DFT results

According to DFT-HSE06, the Zn_Si defect in non-crystalline Hf2Si2N2O5 (remark: this method failed its lab check in oxides; a learned potential made the glass) has a SD of the (0/-1) level above EV over sites of 0.32 eV, a SD of the (-1/-2) level above EV over sites of 0.42 eV and a SD of the (0/-2) level above EV over sites of 0.36 eV. At the DFT-HSE06 level, the (210) surface plane of ordered BaZr0.5Ti0.5O3 (Fm-3m, No. 225) (terminated by half a layer of Ba2O2, with ZrTiO4 beneath, from the bulk band edges) shows a surface electron affinity χ of 2.71 eV. According to r2SCAN+SOC, the Ca_Li defect in LiWF6 (Fm-3m, No. 225) (1 in 4) (remark: doubtful: the average over energy may be far from the value at the Fermi level itself, and can even change the other way) has a density of electronic states g(E) within roughly 0.4 eV on either side of the Fermi level of 0.684 states/eV per atom. According to r2SCAN + spin-orbit coupling, SrCo2Si (R-3m) has a cobalt orbital moment m_orb for S ∥ c of 0.050 μ_B and an orbital moment μL of Co for spins parallel to the a axis of 0.062 μ_B. According to OFR2, Ta2WTi (Fm-3m, No. 225) has a cell volume per atom of 16.8 Å^3/atom. According to r2SCAN with hybrid band edges, amorphous Zr0.9Al0.1O1.95 on 4H-SiC (remark: a learned potential made the glass; this method failed a lab check: barrier for electrons) has a conduction band offset (Zr0.9Al0.1O1.95 relative to 4H-SiC) of 0.43 eV. At the r2SCAN+rVV10 level, Rb2As3 (Fmmm) shows a density of states effective mass for electrons of 1.3 mₑ, an effective conduction band density of states (300 K) of 3.6e+19 cm^-3, a CB1–CB2 separation of 0.13 eV, a valence-band hole effective mass of 0.64 mₑ, a hole DOS mass mdh of 0.67 mₑ and a 300 K effective density of valence-band states NV of 1.4e+19 cm^-3. According to DFT-r2SCAN, Mg2NiTe3 (P6322, No. 182) (remark: not the ground state; doubtful) has a cell volume per atom of 23.8 Å^3/atom.